{"compound": "PmH3", "space_group": "Fm-3m", "method": "DFT (r2SCAN)", "volume of the conventional unit cell (Z = 4) [Å³]": 153.6}
{"compound": "Hf4ZnInN2", "space_group": "P-6m2", "method": "DFT (PBEsol)", "conventional cell volume [Å³]": 126.6, "number of formula units Z": 1}
{"compound": "Sr2ZnO2Br2", "space_group": "C2/m", "method": "MACE-MPA-0 (machine-learned potential)", "unit-cell volume [Å³]": 313.4, "number of formula units Z": 2}
{"compound": "ScNaH2F2", "space_group": "R3m", "method": "vdW-DF-cx", "cell volume V (hexagonal axes, 18 atoms) [Å³]": 213.9}
{"compound": "NaCl-type HoAs", "method": "DFT (r2SCAN)", "unit cell volume [Å³]": 192.5, "number of formula units Z": 4}
{"compound": "La2Ni5Cu5", "space_group": "Amm2", "method": "SevenNet-0 (machine-learned potential)", "cell volume [Å³]": 357.4, "number of formula units Z": 2}
{"compound": "ScNbO4", "space_group": "Cmc21", "method": "DFT (PBEsol)", "volume of the conventional unit cell (24 atoms) [Å³]": 302.3}
{"compound": "FrLi2P", "space_group": "Pmmn", "method": "hybrid DFT (HSE06)", "unit-cell volume [Å³]": 205.5, "number of formula units Z": 2}
{"compound": "HgAl2Te4", "space_group": "I-4", "method": "hybrid DFT (HSE06)", "unit cell volume [Å³]": 459.9, "number of formula units Z": 2}
{"compound": "Ti3O5", "space_group": "P2/c", "method": "r2SCAN+U", "volume of the unit cell [Å³]": 349.4, "number of atoms in the cell": 32}
{"compound": "TiNbRu4", "space_group": "F-43m", "method": "DFT (LDA)", "cell volume V [Å³]": 353.0, "number of formula units Z": 4, "volume per atom [Å³]": 14.71}
{"compound": "Ti4Co3IrGe4", "space_group": "Pm", "method": "hybrid DFT (HSE06)", "unit cell volume [Å³]": 166.4, "number of atoms in the cell": 12, "volume per atom [Å³]": 13.87}
{"compound": "TlNbOBr4", "space_group": "C2", "method": "rev-vdW-DF2", "unit-cell volume (Z = 2) [Å³]": 380.8}
{"compound": "Fe3Ni3B2", "space_group": "P21", "method": "DFT (r2SCAN)", "volume of the conventional unit cell (16 atoms) [Å³]": 153.9}
{"compound": "CaFe2O4-type NaRu2O4", "method": "DFT (r2SCAN)", "unit cell volume (28 atoms) [Å³]": 297.4, "volume per atom [Å³]": 10.62}
{"compound": "rocksalt CaSe", "space_group": "Fm-3m", "method": "DFT (PBEsol)", "volume of the unit cell [Å³]": 202.9, "number of formula units Z": 4}